crystal; symmetry; method; result
Sr2TiSnO6; Fm-3m, no. 225; PET-MAD-S 1.6+D3(BJ) (machine-learned potential); volume of the conventional unit cell (40 atoms) 502.3 Å³
Mg7In; Fm-3m, no. 225; DFT (PBEsol); volume of the conventional unit cell (Z = 4) 720.7 Å³
Hf2GeSiO8; I-4m2; MACE-MPA-0 (machine-learned potential); "volume of the conventional unit cell 274.6 Å³; number of atoms in the cell 24"
YRu2Ge2; I4/mmm, no. 139; DFT (r2SCAN); volume of the conventional unit cell (10 atoms) 176.4 Å³
Sc2Zr2C3; C2/m, no. 12; DFT (r2SCAN); volume of the conventional unit cell (14 atoms) 209.9 Å³
Sc5PdSn4; P4/mmm, no. 123; DFT (PBEsol); "volume of the conventional unit cell 210.7 Å³; number of formula units Z 1"
NbReTe4; P-6m2; rev-vdW-DF2; volume of the conventional unit cell (6 atoms) 155.3 Å³
Al(CN2)F; Pmmm, no. 47; hybrid DFT (HSE06); volume of the conventional unit cell (Z = 1) 55.20 Å³
MnCuTe2; P-3m1, no. 164; PET-OMat-S (machine-learned potential); "volume of the conventional unit cell (Z = 1) 87.44 Å³; volume per atom 21.86 Å³"
delta-tungsten mononitride; -; SevenNet-0 (machine-learned potential); volume of the conventional unit cell (Z = 1) 20.80 Å³
ScOsB2; Pnma, no. 62; r²SCAN+rVV10; "volume of the conventional unit cell 179.2 Å³; number of formula units Z 4"
ε-Cu3Sn; Pmmn, no. 59; DFT (r2SCAN); volume of the conventional unit cell (8 atoms) 112.2 Å³